First-principles data

[hybrid DFT (HSE06)] CrWO₄ in I4₁md: magnetic moment = 4.00 μB per formula unit
[WC] TiRhAl₂ in I4/mmm (remark: another spin order may be lower): magnetic moment = 1.30 μB per formula unit
[DFT (r2SCAN)] TiRhGa in P6̄2m: magnetic moment = 0.00 μB per formula unit
[DFT (LDA)] IrCo₃ in Cmmm: magnetic moment = 4.15 μB per formula unit
[r²SCAN+U] K₂AgCrF₆ in Fm3̄m (remark: the magnetic order is undecided): magnetic moment = 0.00 μB per formula unit
[DFT (r2SCAN)] Ba₂Cu₈S₇ in I4̄m2: magnetic moment = 0.00 μB per formula unit
[DFT (LDA)] FeRh₄AgGa₂ in P4/mmm: magnetic moment = 4.38 μB per formula unit
[DFT (r2SCAN)] Sr4ReCrO8 in P4/mmm: magnetic moment = 0.00 μB per formula unit